DFT-r2SCAN run on ErFe8Al4 (I4/mmm, tetragonal) finished: unit-cell volume (Z = 2) = 361.4 Å³
DFT-r2SCAN run on TiNiGe (P63mc, hexagonal) finished: unit-cell volume (Z = 4) = 174.1 Å³
r2SCAN+rVV10 run on NaHfSe2 (P63/mmc, hexagonal) finished: volume of the conventional unit cell = 173.4 Å³, number of formula units Z = 2
r2SCAN+rVV10 run on Ca3As2 (P-3m1, trigonal) finished: unit cell volume (Z = 1) = 139.8 Å³
rVV10 run on WMo3 (P2/m, monoclinic) finished: unit cell volume = 64.93 Å³, number of formula units Z = 1
r2SCAN+rVV10 run on SnPbGe2Te6 (P312) finished: unit cell volume (Z = 1) = 333.8 Å³, volume per atom = 33.38 Å³
MACE-MPA-0 (machine-learned potential) run on ordered In1.5Ga0.5NAs (P-4m2, tetragonal) finished: unit cell volume = 328.5 Å³, number of atoms in the cell = 16, volume per atom = 20.53 Å³
PET-MAD-S 1.6 (machine-learned potential) run on NaBe4As3 (P4/mmm) finished: cell volume V = 130.9 Å³, number of atoms in the cell = 8, volume per atom = 16.36 Å³
DFT-r2SCAN run on V3Re2Ru2Al (R-3m, rhombohedral) finished: unit cell volume (hexagonal axes, Z = 3) = 325.4 Å³
DFT-r2SCAN run on DyNi4P2 (P42/mnm, tetragonal) finished: unit cell volume = 177.5 Å³, number of formula units Z = 2, volume per atom = 12.68 Å³
DFT-PBEsol run on Fe8Al (I4/mmm, tetragonal) finished: unit cell volume = 198.9 Å³, number of formula units Z = 2
optB88-vdW run on SbB3N4 (Amm2, orthorhombic) finished: unit cell volume (16 atoms) = 194.8 Å³, volume per atom = 12.17 Å³